Q: What does DFT-PBEsol give for BiIn7 (P-6m2, no. 187)?
A: The conventional cell volume (8 atoms) is 209.7 Å³ and the volume per atom is 26.21 Å³.

Task: estimate the DFT-PBE result for Ti2CN (Pmm2, no. 25).
Answer: unit cell volume 41.53 Å³ and number of atoms in the cell 4

Task: estimate the PET-OMAD-S (machine-learned potential) result for Al5Ni (C2/m, no. 12).
Answer: unit cell volume (12 atoms) 174.3 Å³

Task: estimate the r²SCAN+U result for CrInF6 (R-3, no. 148).
Answer: cell volume (hexagonal axes, Z = 3) 313.7 Å³ and volume per atom 13.07 Å³

Q: What does r²SCAN+rVV10 give for Cs3Ge2Br5Cl2 (I4/mmm, no. 139)?
A: The volume of the unit cell is 838.3 Å³ and the number of formula units Z is 2.

Task: estimate the DFT-PBE result for UB (C2/m, no. 12).
Answer: volume of the unit cell (Z = 12) 321.8 Å³ and volume per atom 13.41 Å³

Task: estimate the DFT (r2SCAN) result for LiZrRhSn (F-43m).
Answer: cell volume V (16 atoms) 267.4 Å³

Q: What does PET-OMAD-S (machine-learned potential) give for LiRh4ZnGa2 (P4/mmm)?
A: The unit cell volume (Z = 1) is 103.3 Å³ and the volume per atom is 12.92 Å³.

Q: What does PET-OMat-S (machine-learned potential) give for ScGaN2 (Pmmn)?
A: The unit cell volume is 85.57 Å³ and the number of formula units Z is 2.

Task: estimate the GAM result for ULi4Na2O6 (P-3m1, no. 164).
Answer: volume of the unit cell 180.8 Å³ and number of formula units Z 1

Task: estimate the DFT (r2SCAN) result for TiRh2Si (I4/mmm, no. 139).
Answer: unit cell volume (Z = 2) 108.7 Å³

Q: What does EAM (force field) give for CuAl3 (Pm-3m)?
A: The conventional cell volume (Z = 1) is 54.86 Å³.

Task: estimate the DFT (r2SCAN) result for ZnSmPO (R-3m, no. 166).
Answer: cell volume V (hexagonal axes, Z = 6) 412.8 Å³

Task: estimate the r²SCAN+rVV10 result for CdSnSb2 (I-42d).
Answer: conventional cell volume (16 atoms) 551.7 Å³

Task: estimate the PBEsol+D3(BJ) result for InAlPAs (Pmm2).
Answer: cell volume V 93.36 Å³ and number of formula units Z 1

Task: estimate the DFT (r2SCAN) result for Zn3La4Li (I4/mmm, no. 139).
Answer: unit-cell volume (Z = 2) 432.0 Å³